Q: What does r2SCAN+U shifted to the HSE06 gap give for NpFeAg₂O₆ (C2/m)?
A: The n∞ is 2.66, the ε∞ is 7.06, the refractive index at 589 nm is 3.15, the long-wavelength birefringence is 0.051, the Δn(589 nm) is 0.204 and the E_onset (direct absorption, α = 1/μm) is 2.13 eV.